Simulation summary

We ran r²SCAN+rVV10 shifted to the HSE06 gap on (ClO2)BF4 in Cc and found that its absorption threshold for vertical transitions at α = 1 μm⁻¹ is 4.07 eV, its calculated absorption onset energy minus bandgap is 0.02 eV, its absorption threshold for vertical transitions at α = 10 μm⁻¹ is 4.24 eV, its α_dir(589 nm) is 0.00 per μm and its theoretical maximum power conversion efficiency of a 0.5 μm thick solar cell from direct absorption is 0.0 %.